Simulation summary

trigonal molybdenum sulfide selenide (P-3m1) by r2SCAN+rVV10 → net magnetic moment 0.00 μB per formula unit
RbSrZnF6 (Imma) by r2SCAN meta-GGA → total magnetic moment per formula unit 0.00 μB
LiIrO3 (Pmma) by r2SCAN meta-GGA → magnetic moment per formula unit 0.00 μB
cubic SnY3LaSb3 (Pm-3m) by r2SCAN meta-GGA → total spin moment 0.00 μB per formula unit
orthorhombic NbTaO4 (Cmmm) by r2SCAN meta-GGA → total spin moment 0.00 μB/formula unit
orthorhombic Fe2NaF7 (Cmmm) by PBE+U → magnetic moment per formula unit 0.00 μB
orthorhombic CdGdRbTe3 (Cmcm) by r2SCAN+rVV10 → total magnetic moment 0.00 μB/formula unit
manganotapiolite (manganese tantalate) by r2SCAN meta-GGA (remark: other calculations of this phase find no net moment) → magnetic moment per formula unit 5.00 μB
triclinic RuP3O9 (P-1) by r2SCAN meta-GGA → magnetic moment 0.00 μB/formula unit
Mg16CrAl12 (R3m) by r2SCAN meta-GGA → net moment per formula unit 0.00 μB
monoclinic Al8Sc2Mg3Te8S10 (P2/m) by HSE06+D3 → total spin moment per formula unit 0.00 μB
hexagonal tantalum disilicide by r2SCAN meta-GGA → total magnetization 0.00 μB per formula unit
KBe2(BO3)F2 (R32) by r2SCAN+rVV10 → net magnetic moment 0.00 μB/formula unit
monoclinic CrSiTeO7 (P2_1/c) by r2SCAN+rVV10 (remark: the magnetic order is undecided) → net moment per formula unit 2.0 μB
C2O2N2S2 (C2/c) by r2SCAN+D4 → magnetic moment 0.00 μB/formula unit
tetragonal Fe2SmGe2 (I4/mmm) by r2SCAN meta-GGA (remark: 4f moments left out) → magnetic moment 5.31 μB per formula unit
cubic RhLi2As (F-43m) by r2SCAN meta-GGA → total magnetic moment 0.00 μB/formula unit
tetragonal BeCN2 (I-4m2) by DFT (PBE) → magnetic moment 0.00 μB per formula unit
Ag2Zn3 (C2/m) by r2SCAN meta-GGA → net magnetic moment 0.00 μB/formula unit
triclinic Ca5Fe2C8O24 (P1) by r2SCAN meta-GGA → total spin moment 0.00 μB/formula unit
hexagonal manganese carbodiimide (P-6m2) by OFR2 → total spin moment 0.00 μB per formula unit
monoclinic YCeAg2Se4 (C2/m) by DFT (PBEsol) (remark: another spin order may be lower) → total magnetization 1.00 μB per formula unit
rhombohedral Er2CTe (R-3m) by r2SCAN+rVV10 (remark: 4f moments left out) → net magnetic moment 0.00 μB/formula unit
Mg3Au2Al5 (C2/c) by DFT (PBEsol) → net moment per formula unit 0.00 μB
orthorhombic beryllium carbonate (Ama2) by HSE06 hybrid DFT → total spin moment 0.00 μB/formula unit
rhombohedral Cu6Co (R-3m) by DFT (PBEsol) (remark: another spin order may be lower) → net moment per formula unit 1.47 μB
tetragonal AlCu (P4/mmm) by r2SCAN meta-GGA → total spin moment 0.00 μB per formula unit
tetragonal V2BiNaO6 (I4mm) by r2SCAN meta-GGA → magnetic moment 0.00 μB/formula unit
SbCrO3 (R3c) by HISS (remark: doubtful) → total magnetization 0.00 μB per formula unit
orthorhombic NiCa3Li (Pnma) by r2SCAN meta-GGA → total spin moment 0.00 μB/formula unit
orthorhombic CrFeBa2O5 (Imma) by r2SCAN+U → net magnetic moment 0.00 μB/formula unit
anti-bixbyite magnesium nitride by r2SCAN+rVV10 → total spin moment 0.00 μB/formula unit